We ran DFT-r2SCAN on PdAuZn2 (No. 225) and found that its states at the Fermi level per eV per atom of its element (Pd 4d) is 0.21, its states at the Fermi level per eV per atom of its element (Au 5d) is 0.069 and its states at the Fermi level per eV per atom of its element (Zn 3d) is 0.007.
When BiInIrO6 (No. 163) is calculated with DFT-r2SCAN, the states at the Fermi level per eV per atom of its element (Bi 6s) is 0.017, the states at the Fermi level per eV per atom of its element (Bi 6p) is 0.009, the states at the Fermi level per eV per atom of its element (In 5s) is 0.003, the states at the Fermi level per eV per atom of its element (In 5p) is 0.004, the states at the Fermi level per eV per atom of its element (Ir 5d) is 0.13 and the states at the Fermi level per eV per atom of its element (O 2p) is 0.032.
We ran DFT-r2SCAN on Hf2FeP (No. 11) and found that its states at the Fermi level per eV per atom of its element (Hf 5d) is 0.43, its states at the Fermi level per eV per atom of its element (Fe 3d) is 0.48 and its states at the Fermi level per eV per atom of its element (P 3p) is 0.074.
When Ca3Au3Ga8 (No. 12) is calculated with DFT-r2SCAN, the states at the Fermi level per eV per atom of its element (Ca 3d) is 0.25, the states at the Fermi level per eV per atom of its element (Au 5d) is 0.080, the states at the Fermi level per eV per atom of its element (Ga 4s) is 0.055 and the states at the Fermi level per eV per atom of its element (Ga 4p) is 0.25.
When Zr3Ni8Au (No. 156) is calculated with DFT-r2SCAN, the states at the Fermi level per eV per atom of its element (Zr 4d) is 0.70, the states at the Fermi level per eV per atom of its element (Ni 3d) is 0.64 and the states at the Fermi level per eV per atom of its element (Au 5d) is 0.055.
We ran DFT-r2SCAN on Au4InGa2 (No. 166) and found that its states at the Fermi level per eV per atom of its element (Au 5d) is 0.092, its states at the Fermi level per eV per atom of its element (In 5s) is 0.11, its states at the Fermi level per eV per atom of its element (In 5p) is 0.46, its states at the Fermi level per eV per atom of its element (Ga 4s) is 0.12 and its states at the Fermi level per eV per atom of its element (Ga 4p) is 0.39.
When Rb4(O2)3 (rubidium sesquioxide) (No. 1) is calculated with DFT-r2SCAN, the states at the Fermi level per eV per atom of its element (O 2p) is 1.00.
We ran DFT-r2SCAN on Zr2Mn3Ir (R-3m) and found that its states at the Fermi level per eV per atom of its element (Zr 4d) is 0.96, its states at the Fermi level per eV per atom of its element (Mn 3d) is 0.56 and its states at the Fermi level per eV per atom of its element (Ir 5d) is 0.26.